DFT results

Q: What does DFT (r2SCAN) give for Zr2SiGe [Pmmm]?
A: The cell volume is 75.40 Å³, the number of atoms in the cell is 4 and the volume per atom is 18.85 Å³.

Task: estimate the DFT (PBE) result for Hf3Zr [Imm2].
Answer: unit cell volume 181.5 Å³ and number of formula units Z 2